compound	symmetry	case	functional	remark	result
AlScY$_{2}$N$_{4}$	C2/m	under uniaxial strain of +2% in the [010] direction	GGA-PBEsol	-	strain energy E$_{s}$ 4.080 meV/atom; axial stress under uniaxial loading (tensile positive) 5.372 GPa
Zn$_{2}$GeSiP$_{4}$	I$\bar{4}$	-	r²SCAN	signs depend on the cell's orientation	ionic part of the EO coefficient r$_{63}$ 0.23 pm/V; ionic part of the EO coefficient r$_{41}$ 0.20 pm/V; ionic part of the EO coefficient r$_{51}$ -0.04 pm/V; ionic part of the EO coefficient r$_{13}$ -0.08 pm/V